Computed values

HSE06 hybrid DFT run on CrFeAs (chromium iron arsenide) (#189), Ni substituting for Cr, 1 in 9 (remark: not the ground state; doubtful: it includes the strain energy of another functional's geometry) finished: energy of substitution = -0.99 eV
r2SCAN shifted to the HSE06 gap run on Pm6ReO12 (promethium rhenium oxide) (#148) finished: refractive index at 589 nm (E ⊥ c) = 2.13, c-axis refractive index at 589 nm = 2.10
r2SCAN meta-GGA run on Hf-Nb-Fe compound HfNb2Fe (#63) finished: elastic shear modulus = 47.4 GPa, elastic modulus = 129 GPa, ν = 0.36, crystal density = 10.1 g cm⁻³, bulk modulus = 153 GPa, universal anisotropy = 1.8
r2SCAN meta-GGA run on Hf3InN (hafnium indium nitride) (#63) finished: elastic shear modulus = 84.5 GPa, elastic modulus = 213 GPa, ν = 0.26, crystal density = 12.5 g cm⁻³, bulk modulus = 148 GPa, universal anisotropy = 0.37
r2SCAN+rVV10 with HSE06 band edges run on KAgHfTe2Se (P21/m), K vacancy, in the growth that favours it most finished: defect formation energy at mid-gap = -0.02 eV
r2SCAN meta-GGA run on Mn-Ni-Pt compound MnNi2Pt8 (#12) finished: Mn-projected spin moment magnitude from a calculation with spin-orbit coupling = 4.02 Bohr magnetons, Ni-projected spin moment magnitude from a calculation with spin-orbit coupling = 1.03 Bohr magnetons, Pt-projected spin moment magnitude from a calculation with spin-orbit coupling = 0.26 Bohr magnetons, total spin magnetization with SOC = 8.04 μB per formula unit
HSE06 hybrid DFT run on Zn2TeSe (#115), Te 3d5/2 core level finished: binding energy relative to the valence band maximum = 568.97 eV
MS0 run on Sn3Hg3Se2Te4 (#8) (remark: doubtful: it includes the strain energy of another functional's geometry) finished: formation energy from the elements = -0.18 eV atom⁻¹
r2SCAN meta-GGA run on Sr-Ca-Pd compound Sr2Ca6Pd (#225) finished: 450 nm reflectance = 59 %, 550 nm reflectance = 72 %, 633 nm reflectance = 73 %, 650 nm reflectance = 73 %
r2SCAN+rVV10 run on Rb2Tl2GeO4 (#11) finished: germanium electric field gradient (Vzz) = 5.43 ×10²¹ V/m², ηQ(Ge) = 0.73, magnitude of CQ(Ge) = 25.7 MHz, position of the highest-frequency peak in the germanium NQR spectrum = 4.10 MHz
r2SCAN+rVV10 with HSE06 band edges run on rhombohedral Ga2O3(0001)/trigonal Mg4Nb2O9(0001) heterointerface finished: valence band offset (film relative to the substrate) = 0.406 eV, conduction band offset (film relative to the substrate) = -0.206 eV
r2SCAN meta-GGA run on AlSc on top of a-ZrO2 (remark: a learned potential made the glass) finished: Φm,vac (separated metal slab) = 3.16 eV, work of adhesion Wad for rigid separation = 3.87 J m-2
r2SCAN meta-GGA run on CaC2 (calcium carbide) (#71) finished: elastic stiffness C44 = 16.4 GPa, elastic stiffness C55 = 26.8 GPa, elastic stiffness C66 = 2.9 GPa
DFT (PBEsol) run on RbCa2Cl5 (rubidium calcium chloride) (#71), at 6 GPa finished: average volume per atom = 22.5 Å³/atom
HSE06 hybrid DFT run on Pb2Sn2HgSe5 (Cm) finished: formation energy from the elements = -0.44 eV atom⁻¹
AM05 run on Sr2Zn4In3Ge (strontium zinc indium germanide) (#21), Hg substituting for Zn (site 2 of 3), 1 in 12 finished: average DOS within approximately ±0.4 eV of the Fermi level = 0.364 states/eV per atom